Q: What does r2SCAN+rVV10 give for CuBe2AlTe4 (I-42m)?
A: The magnetic moment is 0.00 μB/formula unit.

Q: What does DFT (PBE) give for Ba3LaO9Ru2 (No. 194) (remark: other calculations of this phase find no net moment)?
A: The total spin moment per formula unit is 3.0 μB.

Q: What does SCAN give for Ba2LaO9Ru3 (No. 164) (remark: doubtful: the run may have ended in a false, metastable or unconverged electronic or spin state)?
A: The net moment is 0.00 μB per formula unit.

Task: estimate the r2SCAN meta-GGA result for CaGd4O7 (No. 2) (remark: the magnetic order is undecided).
Answer: magnetic moment per formula unit 3.50 μB

Task: estimate the r2SCAN meta-GGA result for CuTe2Y (No. 62).
Answer: magnetic moment 0.00 μB/formula unit

Task: estimate the r2SCAN meta-GGA result for CaO6SnTi2 (No. 107).
Answer: net magnetic moment 0.00 μB per formula unit

Task: estimate the HSEsol result for CoPt2Rh (No. 166) (remark: doubtful: the cells may be in different spin or electronic states, so their differences needn't come from the stated change; another spin order may be lower).
Answer: net moment 2.68 μB/formula unit

Q: What does PBE+D3 give for O18Se5Sr2V3 (No. 62) (remark: in its own antiferromagnetic order)?
A: The net moment is 0.00 μB per formula unit.

Task: estimate the r2SCANh result for AsO5V (No. 9).
Answer: net magnetic moment 0.00 μB/formula unit

Task: estimate the r2SCAN+rVV10 result for BaIr2Sn2 (No. 129).
Answer: net moment 0.00 μB/formula unit

Q: What does PBE+U give for Eu2HfO6Zr (No. 225)?
A: The magnetic moment per formula unit is 14.0 μB.

Q: What does r2SCAN meta-GGA give for GdO3PdRb (No. 12)?
A: The magnetic moment is 0.00 μB per formula unit.

Task: estimate the r2SCAN meta-GGA result for Al2As4GeZn (No. 36).
Answer: net moment 0.00 μB per formula unit

Q: What does r2SCAN meta-GGA give for CoMn (No. 221)?
A: The magnetic moment per formula unit is 4.04 μB.

Q: What does r2SCAN+rVV10 give for Th4AuAs3 (Cmcm)?
A: The total magnetic moment per formula unit is 0.00 μB.

Task: estimate the r2SCAN meta-GGA result for Ba4Ag2O (P21/m).
Answer: magnetic moment 0.00 μB/formula unit